crystal & symmetry & case & theory & lowest static frequency in the superlattice at 300 K by SCPH in a learned potential [cm⁻¹] & static frequency of the softest mode that doubles the cell at 300 K by SCPH in a learned potential [cm⁻¹] & anharmonicity σ, with zero-point motion, at 300 K by SCPH in a learned potential & vibrational free energy at 300 K by SCPH in a learned potential [meV per atom] & temperature from which it is stable by SCPH in a learned potential [K] & anharmonicity σ, without zero-point motion, at 300 K by SCPH in a learned potential \\
\hline
Au3CuTi & Cm & temperature: 300 & PET-OMat, anharmonic (SCPH), on a structure that the potential relaxed and DFT didn't & 29 & 49 & 0.23 & -45.6 & 0.0 & 0.23 \\